Computed values

Calculations on K₃Ta₂PO₉ [P3̄m1, #164] with evGW0@PBEsol yield a theoretical smallest valence-to-conduction band gap at the same k-point of 4.476 eV.

Calculations on intermetallic Co₂AgAl(112̄0) surface [P3m1, #156] (8.1 Å thick layer) with r2SCAN+rVV10 yield a density of states within about 0.2 eV of the Fermi energy of 0.500 states/eV per atom, a spin polarization near E_F of -45.39 % and a maximum local spin moment of 2.148 Bohr magnetons.

Calculations on the barium yttrium selenide BaYSe₂ [R3̄m, #166] with r2SCAN+rVV10 yield a g(E_F) of 0.39 per eV per atom.

With r²SCAN, we obtain for intermetallic Mg₇Sn₅ [C2/m, #12] a reflectivity at 450 nm of 65 %, a reflectivity at 550 nm of 56 %, a reflectivity at 633 nm of 56 % and a reflectivity at 650 nm of 55 %.